First-principles data

orthorhombic YAuRu2O6 (space group Aea2)
functional: r²SCAN
volume of the conventional unit cell (Z = 16): 2014 Å³
volume per atom: 12.59 Å³

L12 Pd3Sn (space group Pm-3m)
functional: LAK
unit cell volume: 69.30 Å³
number of atoms in the cell: 4

orthorhombic ScTi (space group Pmma)
functional: r²SCAN
conventional cell volume (Z = 2): 82.73 Å³

Ni2CuGa2 (space group P4/mbm)
functional: r²SCAN
unit cell volume (10 atoms): 124.0 Å³
volume per atom: 12.40 Å³

hexagonal Sc3GeN2 (space group P6_3/mmc)
functional: HSE06
unit cell volume (12 atoms): 166.7 Å³

rhombohedral Ag (space group R-3m)
functional: EAM (force field)
unit cell volume (hexagonal axes, 9 atoms): 154.6 Å³
volume per atom: 17.18 Å³

monoclinic MgAs3P (space group Pc)
functional: TPSS
unit cell volume: 227.2 Å³
number of formula units Z: 2
volume per atom: 22.72 Å³

monoclinic NaAgCuF6 (space group C2/c)
functional: r²SCAN
unit-cell volume: 454.7 Å³
number of formula units Z: 4

orthorhombic CsH2PO4 (space group Fdd2)
functional: r2SCAN+rVV10
unit-cell volume: 921.0 Å³
number of atoms in the cell: 64

monoclinic SrPb5Te6 (space group C2/m)
functional: r²SCAN
unit-cell volume: 851.4 Å³
number of formula units Z: 2

hexagonal TlScS2 (space group P6_3/mmc)
functional: r²SCAN
unit-cell volume (Z = 2): 187.8 Å³

tetragonal Pb2ZrTiO6 (space group P4mm)
functional: PBEsol
unit cell volume: 135.3 Å³
number of atoms in the cell: 10
volume per atom: 13.53 Å³

Sc2Cr3O12 (space group Pbcn)
functional: r²SCAN
unit-cell volume (68 atoms): 920.0 Å³

hexagonal Na2OsS4 (space group P-62m)
functional: PBE
cell volume V (21 atoms): 432.7 Å³

C6Cl4O2 (space group P21/c)
functional: rVV10
cell volume: 391.9 Å³
number of formula units Z: 2
volume per atom: 16.33 Å³

orthorhombic Zn2GaNO2 (space group Cmc2_1)
functional: PET-OMat-S (machine-learned potential)
cell volume: 293.7 Å³
number of atoms in the cell: 24

orthorhombic In2AsSb (space group Aem2)
functional: MACE-MPA-0 (machine-learned potential)
unit cell volume (32 atoms): 1050 Å³
volume per atom: 32.83 Å³

cubic TbHg3 (space group Pm-3m)
functional: r²SCAN
cell volume V (4 atoms): 95.40 Å³
volume per atom: 23.85 Å³

wurtzite CuCl (space group P6_3mc)
functional: PBEsol
unit cell volume (4 atoms): 74.88 Å³

LiCrGe2O6 (space group P21/c)
functional: vdW-DF2
unit cell volume: 468.0 Å³
number of formula units Z: 4
volume per atom: 11.70 Å³

monazite-type NdAsO4
functional: r2SCAN+rVV10
unit cell volume (Z = 4): 315.6 Å³
volume per atom: 13.15 Å³

hexagonal Sr2Mg6Sn3 (space group P-62m)
functional: PET-MAD-S 1.6 (machine-learned potential)
unit cell volume (Z = 1): 310.3 Å³

cubic MgZrRhTl (space group F-43m)
functional: r²SCAN
cell volume V: 292.2 Å³
number of atoms in the cell: 16

cubic PtAg3 (space group Pm-3m)
functional: EAM (force field)
unit cell volume (4 atoms): 63.72 Å³
volume per atom: 15.93 Å³